alpha-aluminium fluoride, interstitial iron, optimal growth conditions for forming the defect | r2SCAN with HSE06 band edges | defect formation enthalpy with the Fermi energy at midgap: 2.85 eV
tetragonal Ca₇MgZn₂ in I4/mmm | r²SCAN | V_zz(Mg): -0.77 ×10²¹ V/m² | (V_xx − V_yy)/V_zz at the Mg site: 0.00 | absolute value of the nuclear quadrupole coupling constant of magnesium: 3.70 MHz | highest-frequency Mg NQR line: 1.11 MHz | V_zz(Zn): -0.04 ×10²¹ V/m²
Rb2TiF6 in P63mc, electrons | HSE06 with spin–orbit coupling (remark: The electrons are so heavy that they may hop rather than move in bands, which the calculation assumes) | S (900 K, doping 1e+18 cm⁻³): -914 uV/K | S (900 K, doping 1e+19 cm⁻³): -715 uV/K | S (900 K, doping 1e+20 cm⁻³): -516 uV/K | S (900 K, doping 1e+21 cm⁻³): -316 uV/K
orthorhombic Fe₄O₅ in Cmcm | optB86b-vdW | Fe spin moment: 3.44 Bohr magnetons | O spin moment: 0.20 Bohr magnetons